First-principles data

formula  space group  case  theory  result
Ag2AuSb  I4/mmm  -  HSE06 hybrid DFT  calculated band-gap energy 0.00 eV
K3Mn2F7  I4/mmm  -  r2SCAN+U  average Bader volume per K atom 19.5 Å3; average Bader volume per Mn atom 9.5 Å3; average Bader volume per F atom 15.7 Å3
CoNi2P  I-4  -  DFT (PBEsol)  D_calc 8.18 g cm⁻³; DOS(EF) 0.59 per eV per atom
MgSiTeO6  P-31c  at 300 K  r2SCAN meta-GGA  50% thermal conductivity accumulation frequency at 100 nm grain size 126 cm^-1; 90% thermal conductivity accumulation frequency at 100 nm grain size 297 cm^-1
Sc2Pt3Ge2  Pbam  -  r2SCAN meta-GGA  calculated band-gap energy 0.00 eV
Ba2Mg4InSn3  P-4m2  -  r2SCAN meta-GGA  ρλ product along the least favorable axis 257 ×10⁻¹⁶ Ω m²
YbPd3  Pm-3m  -  r2SCAN meta-GGA  bulk modulus 132 GPa
GdPdSn  P-62m  on the lattice of GdPdAl  DFT (PBEsol)  average nearest-neighbor distance 2.783 Å; mean bond length between the Sn site and its 12 nearest neighbours 3.033 Å
Mg2Ir5ZnB2  P4/mbm  -  r2SCAN meta-GGA  DOS(EF) 0.30 per eV per atom
copper(I) phosphide (Cu3P)  P-3m1  -  r2SCAN meta-GGA  average Bader volume per Cu atom 11.4 Å3; average Bader volume per P atom 15.5 Å3
InAl3Sb4  P-43m  Va_In  HSE06 hybrid DFT  (0/-) CTL above the VBM 0.38 eV; (0/-) CTL below the CBM 1.12 eV; (-/2-) CTL above the VBM 0.68 eV; (-/2-) CTL below the CBM 0.83 eV
CsBiHg2Br8  P-1  -  r2SCAN+rVV10  magnitude of CQ(Bi) 133 MHz; highest-frequency Bi NQR line 21.8 MHz